Computed values

Mg2InPN4 in Pmn2_1, T = 600 K by r²SCAN => lattice contribution to the thermal conductivity 13 W m-1 K-1, κ_lat without phonon-isotope scattering 13 W m-1 K-1, lattice thermal conductivity κL for 100 nm grains 6.1 W m-1 K-1, phonon thermal diffusivity 4.1 mm²/s, constant-volume heat capacity 3.07 MJ/(m³ K), heat-capacity-weighted relative anharmonic linewidth (% of phonon frequency) 1.4
NbNiB3 in Cmcm by r²SCAN => magnetic moment 0.04 Bohr magnetons per atom